Calculated properties

Q: What does HSE06 give for TiNb intermetallic (space group No. 227)?
A: The volume of the unit cell (16 atoms) is 280.5 Å³.